Computed values

Task: estimate the r2SCAN+rVV10 result for Si<sub>0.64</sub>Zr<sub>0.17</sub>Ca<sub>0.1</sub>Al<sub>0.09</sub>O<sub>1.172</sub>N<sub>0.456</sub> glass (remark: a learned potential made the glass; this method failed its lab check; its conductivities tend to be low).
Answer: κ<sub>AF</sub>(300 K) 0.865 W/m-K and thermal diffusivity at 300 K 0.437 mm²/s

Task: estimate the r2SCAN+rVV10 result for (GeO<sub>2</sub>)<sub>0.667</sub>(Ta<sub>2</sub>O<sub>5</sub>)<sub>0.333</sub> glass (remark: a learned potential made the glass; this method failed its lab check; its conductivities tend to be low).
Answer: κ<sub>AF</sub>(300 K) 0.610 W/m-K and thermal diffusivity at 300 K 0.293 mm²/s